When F on Se's site in CaGa2Se4 [I422] is calculated with r2SCAN+rVV10 with HSE06 band edges (remark: further charges may be stable), the emission width at 300 K (hole capture at charge -1) is 0.47 eV.
When LaMg10Ag2 [Fmmm] is calculated with r²SCAN, the bulk modulus is 47 GPa.
When Ruddlesden-Popper K$_{3}$Ni$_{2}$F$_{7}$ (at 300 K) is calculated with r2SCAN+U, the median speed (heat carriers along the worst direction) is 2.1 km/s and the median lifetime (heat carriers along the worst direction) is 8.9 ps.
When MgZn$_{2}$O$_{3}$ [P3m1, No. 156] (temperature: 300) is calculated with r²SCAN, the lattice thermal conductivity along c at 300 K by the Boltzmann equation in r2SCAN is 29.40 W/(m K).
When hole carriers in NaAlSe$_{2}$ [I4/mcm, No. 140] is calculated with r2SCAN+SOC, the Seebeck coefficient at 600 K (doping 1e+18 per cm³) is 699 μV/K, the Seebeck coefficient at 600 K (doping 1e+19 per cm³) is 501 μV/K, the Seebeck coefficient at 600 K (doping 1e+20 per cm³) is 307 μV/K and the Seebeck coefficient at 600 K (doping 1e+21 per cm³) is 129 μV/K.
We ran r²SCAN on PdBaSbO6 [P312, trigonal] and found that its log moment slope with log volume is 0.08 and its hydrostatic bulk modulus is 88.9 GPa.
We ran r²SCAN on Ba$_{5}$Zr$_{2}$N$_{6}$ [P$\bar{1}$, No. 2] and found that its elastic constant (C45) is 4.1 GPa, its elastic constant (C46) is -6.5 GPa and its elastic constant (C56) is -2.4 GPa.
We ran HSE06+SOC on holes in AlSiCN [P3m1] and found that its Seebeck coefficient at 600 K (doping 1e+18 per cm³) is 688 μV/K, its Seebeck coefficient at 600 K (doping 1e+19 per cm³) is 490 μV/K, its Seebeck coefficient at 600 K (doping 1e+20 per cm³) is 295 μV/K and its Seebeck coefficient at 600 K (doping 1e+21 per cm³) is 118 μV/K.
When a neutral vacancy on the Sr sublattice in BaSrBiAt [R3m, No. 160] (28-atom cell) is calculated with PBEsol, the net spin moment of the cell is 2 μB and the largest spin moment on one atom is 0.309 μB.
We ran r2SCAN+rVV10 on KAgPuTe3 [Cmcm] and found that its mean Bader charge (K) is 0.81 e, its mean Bader charge (Ag) is 0.01 e, its mean Bader charge (Pu) is 1.61 e and its mean Bader charge (Te) is -0.81 e.
When Mg$_{2}$ZnCu$_{2}$O$_{5}$ [Imm2, No. 44] is calculated with r2SCAN+rVV10, the density of states within about 0.2 eV of the Fermi level is 0.228 states/eV per atom, the spin polarisation near the Fermi level is -99.00 % and the largest spin moment on one atom is 0.647 μB.
We ran r²SCAN on SmCoSi [P4/nmm, No. 129] and found that its states at the Fermi level is 0.35 per eV per atom.
When Nd on the Ge site in Ge$_{2}$TeSe [R3m, No. 160] (site 3a at 0 0 0.17) is calculated with r2SCAN+rVV10 with HSE06 band edges (remark: further charges may be stable; 4f levels left out), the transition level above valence band (+1/-1) is 0.10 eV, the transition level below conduction band (+1/-1) is 0.36 eV, the transition level above valence band (-1/-3) is 0.24 eV and the transition level below conduction band (-1/-3) is 0.21 eV.
When Ba$_{2}$SiGeTe$_{6}$ [P$\bar{1}$, No. 2] (P-1 order with 100% unlike pairs) is calculated with SevenNet-l3i5 (machine-learned potential), the formation energy is -0.8 eV/atom.
When Ba2AlH7 [C2/c] (at 600 K) is calculated with r²SCAN, the lattice thermal conductivity (a) is 2.3 W/(m K), the lattice thermal conductivity (b) is 1.7 W/(m K) and the lattice thermal conductivity (c) is 2.0 W/(m K).
We ran r²SCAN on HfNbSb [Pnma, No. 62] and found that its states at the Fermi level per eV per atom of its element (Hf 5d) is 0.58, its states at the Fermi level per eV per atom of its element (Nb 4d) is 0.60, its states at the Fermi level per eV per atom of its element (Sb 5s) is 0.012 and its states at the Fermi level per eV per atom of its element (Sb 5p) is 0.080.
We ran r²SCAN on SrMnFeC2 [I-4m2] and found that its colour CIELAB (L*) is 71, its colour CIELAB (a*) is 0.00, its colour CIELAB (b*) is 10 and its colour CIELAB (C*) is 10.
We ran r2SCAN+rVV10 on MgCr$_{2}$S$_{4}$ [P$\bar{3}$m1, No. 164] and found that its quadrupole coupling size (Cr) is 1.29 MHz and its highest NQR line (Cr) is 0.645 MHz.
We ran r²SCAN on BaAl$_{4}$Sb$_{2}$O$_{12}$ [I4/m, No. 87] and found that its electron mass (in the ab plane) is 0.50 m_e and its electron mass (along c) is 0.43 m_e.
When a tetragonal W$_{5}$Si$_{3}$(110)/cubic LaMg(110) stack is calculated with r2SCAN+rVV10, the work of separation is 2.92 J/m², the shortest distance across is 2.70 Å and the contact potential is 1.38 eV.
We ran PBEsol on Mg$_{2}$Pd$_{5}$PtB [I4mm, No. 107] and found that its formation energy is -0.6 eV/atom.
When holes in Ag2SiTe2Se [Cmc21] is calculated with r2SCAN+SOC (remark: The undoped crystal's own electrons and holes change the coefficient by 10 μV/K or more up to 10¹⁸ per cm³ at 600 K and up to 10¹⁹ at 900 K, and the second set's often at heavier doping and lower temperature too. Those values hang on the gap, and on giving electrons and holes the same relaxation time. r2SCAN usually makes a gap too narrow. HSE06 gives these bands a gap of 1.03 eV), the Seebeck coefficient at 300 K (doping 1e+18 per cm³) is 490 μV/K, the Seebeck coefficient at 300 K (doping 1e+19 per cm³) is 297 μV/K, the Seebeck coefficient at 300 K (doping 1e+20 per cm³) is 130 μV/K and the Seebeck coefficient at 300 K (doping 1e+21 per cm³) is 46 μV/K.
We ran r2SCAN with HSE06 band edges on F on the O site in Pb$_{6}$B$_{10}$O$_{21}$ [P$\bar{1}$, No. 2] (site 2i at 0.45 0.78 0.47) and found that its transition level above valence band (+1/0) is 3.12 eV and its transition level below conduction band (+1/0) is 1.24 eV.
When AuCd-type MoPt is calculated with r2SCAN+rVV10, the density is 16.12 g/cm³, the energy above competing phases is -59 meV/atom, the cohesive energy is 6.42 eV/atom and the states at Fermi level is 0.68 per eV per atom. Measurements on MoPt (phase not stated) find a density of 15.7 g/cm³ (approximate).
When a Bi interstitial in Bi$_{25}$GaO$_{39}$ [P1, No. 1] (in the growth that favours it most) is calculated with r2SCAN with HSE06 band edges (remark: further charges may be stable), the formation energy with Fermi level in mid gap is 1.44 eV.
We ran r²SCAN on Ag$_{2}$GeTeO$_{6}$ [P$\bar{3}$1c, No. 163] (at 600 K) and found that its frequency below which heat is carried in 100 nm grains (50%) is 190 cm-1 and its frequency below which heat is carried in 100 nm grains (90%) is 361 cm-1.
When tetragonal BiOCl [P4/nmm] is calculated with PBE0, the formation energy is -1.2 eV/atom. As measured, BiOCl (P4/nmm) has a formation enthalpy of -87.3 kcal/mol (298 K).
We ran r2SCAN+rVV10 on Te on the Ge site (site 2 of 3) in CaGeO$_{3}$ wollastonite (1 in 6) and found that its substitution energy is 2.8 eV.
When the MgIn$_{3}$As$_{3}$Te (11$\bar{2}$3) surface [R3m, No. 160] is calculated with r2SCAN+rVV10 (remark: may be polar), the surface energy is 0.8 J/m2.
When K$_{2}$CuAs [Cmcm, No. 63] is calculated with r2SCAN+rVV10, the isochoric specific heat at 298 K is 0.445 J/(g K).
When KIn$_{2}$ [Imma, No. 74] is calculated with r²SCAN (remark: without LO-TO splitting), the highest zone-center phonon is 131 cm-1.
We ran r2SCAN with HSE06 band edges on Ti on the Si site in HP3-SiS$_{2}$ and found that its emission width at 300 K (hole capture at charge -1) is 0.35 eV.